r²SCAN+U predicts that Sr2WMoO6 (No. 14) has a hole effective mass along b of 1.4 m0 and an a-axis hole effective mass of 1.9 m0.
DFT (r2SCAN) gives Sr3InRhO6 (No. 167) a hole effective mass in the ab plane of 7.7 m0 and a hole eff. mass (c direction) of 1.6 m0.
r²SCAN+rVV10 gives Hg2SeBrCl (No. 12) a hole effective mass along b of 1.1 m0, a hole eff. mass (2° from a) of 2.3 m0 and a hole effective mass at 2° from the normal to the ab plane of 13 m0.
DFT (r2SCAN) gives BaVO2(SeO3)F (Pbca) a hole effective mass along b of 3.5 m0, a hole eff. mass (c direction) of 6.0 m0 and an a-axis hole effective mass of 18 m0.
DFT (r2SCAN) predicts that Cs4K3NaF8 (No. 166) has a hole effective mass in the ab plane of 12 m0 and a hole eff. mass (c direction) of 8.7 m0.
r²SCAN+rVV10 predicts that C12H10Cl2NNaO5 (No. 2) has a hole eff. mass (13° from a) of 2.0 m0 and a hole effective mass at 14° from the normal to the ac plane of 12 m0.
DFT (r2SCAN) predicts that BaNpO2(PO4)·H2O (No. 14) has a hole effective mass along b of 45 m0.
DFT (r2SCAN) gives CdZn(SCN)4 (ZCTC) (No. 82) a hole effective mass in the ab plane of 13 m0 and a hole eff. mass (c direction) of 6.8 m0.
r²SCAN+rVV10 predicts that PbBi6Te10 (No. 166) has a hole effective mass in the ab plane of 0.20 m0 and a hole eff. mass (c direction) of 1.2 m0.
r²SCAN+rVV10 predicts that Tl2Hf(BO3)2 (No. 166) has a hole effective mass in the ab plane of 1.6 m0 and a hole eff. mass (c direction) of 14 m0.
r²SCAN+rVV10 predicts that BaBi2O4 (No. 166) has a hole effective mass in the ab plane of 0.97 m0.
r²SCAN+U+rVV10 predicts that RbTl2CrBr6 (No. 148) has a hole effective mass in the ab plane of 1.2 m0 and a hole eff. mass (c direction) of 2.5 m0.
DFT (r2SCAN) gives PN2H (phospham) (No. 19) a hole eff. mass (c direction) of 0.91 m0, an a-axis hole effective mass of 2.0 m0 and a hole effective mass along b of 2.0 m0.
DFT (r2SCAN) predicts that SrCdPF (P4/nmm) has a hole effective mass in the ab plane of 0.40 m0.
DFT (r2SCAN) gives Na3H2F (No. 15) a hole mass 8° off [10−1] of 1.3 m0, a hole effective mass along b of 2.1 m0 and a hole mass 9° off [101] of 5.3 m0.
DFT (r2SCAN) gives Cu10Co4MnSn5S20 (I-4) a hole effective mass in the ab plane of 1.5 m0.
r²SCAN+rVV10 gives C24H30N4O6P2 (No. 2) a hole mass 22° off [110] of 17 m0 and a hole mass 12° off [101] of 40 m0.
r²SCAN+U predicts that ZnNi4O5 (No. 12) has a hole effective mass along b of 0.65 m0 and a hole eff. mass (6° from a) of 9.5 m0.
DFT (r2SCAN) predicts that Li2AgPbF8 (No. 65) has an a-axis hole effective mass of 2.3 m0.
DFT (r2SCAN) predicts that RaF4 (No. 166) has a hole effective mass in the ab plane of 30 m0 and a hole eff. mass (c direction) of 0.33 m0.
DFT (r2SCAN) gives OsGa3 (P42/mnm) a hole effective mass in the ab plane of 0.74 m0 and a hole eff. mass (c direction) of 0.37 m0.
DFT (r2SCAN) predicts that SrLaCuRuO6 (No. 7) has a hole effective mass along b of 0.62 m0 and an a-axis hole effective mass of 0.72 m0.
r²SCAN+U predicts that NiGeSbO6 (P-31c) has a hole effective mass in the ab plane of 4.0 m0 and a hole eff. mass (c direction) of 0.89 m0.
DFT (r2SCAN) gives Nb12O29(SeO4) (C2) a hole effective mass along b of 3.4 m0 and a hole effective mass at 7° from the c axis of 23 m0.
DFT (r2SCAN) gives BaYb2CuO5 (No. 62) an a-axis hole effective mass of 0.99 m0, a hole effective mass along b of 1.9 m0 and a hole eff. mass (c direction) of 20 m0.
r²SCAN+U+rVV10 gives RbZnCrCl6 (P312) a hole effective mass in the ab plane of 11 m0 and a hole eff. mass (c direction) of 14 m0.
r²SCAN+rVV10 gives PbGd2Br2 (No. 164) a hole effective mass in the ab plane of 0.63 m0 and a hole eff. mass (c direction) of 16 m0.
DFT (r2SCAN) gives Sr2SnS3F2 (No. 62) a hole eff. mass (c direction) of 1.1 m0, an a-axis hole effective mass of 1.7 m0 and a hole effective mass along b of 26 m0.
r²SCAN+rVV10 gives RbCu2ThCl8 (No. 2) a hole mass 5° off [101] of 5.0 m0 and a hole mass 20° off [10−1] of 34 m0.
r²SCAN+U+rVV10 predicts that MnAl2I6Cl2 (No. 12) has a hole mass 18° off [10−1] of 1.3 m0, a hole effective mass along b of 2.5 m0 and a hole mass 20° off [101] of 8.6 m0.
r²SCAN+rVV10 predicts that CsGeNbS5 (No. 2) has a hole effective mass at 14° from the b axis of 2.2 m0, a hole mass 19° off the bc-plane normal of 3.0 m0 and a hole effective mass at 7° from the normal to the ab plane of 4.4 m0.
DFT (r2SCAN) predicts that TbOCl (P4/nmm) has a hole effective mass in the ab plane of 1.3 m0 and a hole eff. mass (c direction) of 3.5 m0.